Simulation summary

| Crystal | Space group | Theory | Result |
|---|---|---|---|
| Fr2PdS2 | Immm | r²SCAN+rVV10 | electron effective mass for density of states calculations 5.4 m_0; effective density of states in the conduction band at 300 K 3.1e+20 cm⁻³; gap to the next-higher conduction band 1.74 eV; hole mass 1.1 m_0; mh* (DOS) 1.0 m_0; NV (300 K) 2.7e+19 cm⁻³ |
| Rb2ZrIBr5 | I4mm | r²SCAN+rVV10 | electron effective mass for density of states calculations 6.3 m_0; effective density of states in the conduction band at 300 K 3.9e+20 cm⁻³; gap to the next-higher conduction band 0.00 eV; hole mass 1.2 m_0; mh* (DOS) 2.6 m_0; NV (300 K) 1.1e+20 cm⁻³ |
| Sr3CuTa2O9 | C2/m | r2SCAN | electron effective mass for density of states calculations 5.9 m_0; effective density of states in the conduction band at 300 K 3.6e+20 cm⁻³; gap to the next-higher conduction band in the same spin channel 1.59 eV; hole mass 1.7 m_0; mh* (DOS) 5.0 m_0; NV (300 K) 2.8e+20 cm⁻³ |
| AcAuSbH | P3m1 | r2SCAN | electron effective mass for density of states calculations 0.32 m_0; effective density of states in the conduction band at 300 K 4.5e+18 cm⁻³; gap to the next-higher conduction band 2.08 eV; hole mass 0.13 m_0; mh* (DOS) 0.28 m_0; NV (300 K) 3.7e+18 cm⁻³ |
| Cs2OsBr6 | Fm-3m | r²SCAN+rVV10 | electron effective mass for density of states calculations 4.2 m_0; effective density of states in the conduction band at 300 K 2.2e+20 cm⁻³; gap to the next-higher conduction band in the same spin channel 0.00 eV; E_CBM(opposite spin) − E_CBM 1.20 eV; hole mass 5.5 m_0; mh* (DOS) 8.6 m_0 |
| Tl2NbOCl5 | I4mm | r²SCAN+rVV10 | electron effective mass for density of states calculations 2.0 m_0; effective density of states in the conduction band at 300 K 7e+19 cm⁻³; gap to the next-higher conduction band 1.43 eV; hole mass 2.4 m_0; mh* (DOS) 3.8 m_0; NV (300 K) 1.8e+20 cm⁻³ |
| Mg3Ga2Se6 | R3 | r²SCAN+rVV10 | electron effective mass for density of states calculations 0.26 m_0; effective density of states in the conduction band at 300 K 3.3e+18 cm⁻³; gap to the next-higher conduction band 1.42 eV; hole mass 1.5 m_0; mh* (DOS) 4.5 m_0; NV (300 K) 2.4e+20 cm⁻³ |
| CsRb3O2 | Pn-3m | r²SCAN+rVV10 | electron effective mass for density of states calculations 0.37 m_0; effective density of states in the conduction band at 300 K 5.5e+18 cm⁻³; gap to the next-higher conduction band 0.71 eV; hole mass 3.4 m_0; mh* (DOS) 6.2 m_0; NV (300 K) 3.9e+20 cm⁻³ |
| Ba2YbBiO6 | R-3 | r2SCAN | electron effective mass for density of states calculations 7.6 m_0; effective density of states in the conduction band at 300 K 5.2e+20 cm⁻³; gap to the next-higher conduction band in the same spin channel 1.13 eV; hole mass 3.2 m_0; mh* (DOS) 4.5 m_0; NV (300 K) 2.4e+20 cm⁻³ |
| SrAg2Te2 | C2/c | r²SCAN+rVV10 | electron effective mass for density of states calculations 0.68 m_0; effective density of states in the conduction band at 300 K 1.4e+19 cm⁻³; gap to the next-higher conduction band 0.27 eV; hole mass 0.55 m_0; mh* (DOS) 0.77 m_0; NV (300 K) 1.7e+19 cm⁻³ |
| Na2Ni3F8 | C2/m | r²SCAN+U | electron effective mass for density of states calculations 13 m_0; effective density of states in the conduction band at 300 K 1.2e+21 cm⁻³; gap to the next-higher conduction band in the same spin channel 0.00 eV; E_CBM(opposite spin) − E_CBM 0.31 eV; hole mass 14 m_0; mh* (DOS) 8.2 m_0 |
| Ca2InGaF8 | P2/m | r2SCAN | electron effective mass for density of states calculations 0.93 m_0; effective density of states in the conduction band at 300 K 2.3e+19 cm⁻³; gap to the next-higher conduction band 1.84 eV; hole mass 2.4 m_0; mh* (DOS) 5.0 m_0; NV (300 K) 2.8e+20 cm⁻³ |
| CsDy(C2O4)(SO4)·H2O | P21/c | r²SCAN+rVV10 | electron effective mass for density of states calculations 9.1 m_0; effective density of states in the conduction band at 300 K 6.9e+20 cm⁻³; gap to the next-higher conduction band 0.00 eV; hole mass 15 m_0; mh* (DOS) 10 m_0; NV (300 K) 8.3e+20 cm⁻³ |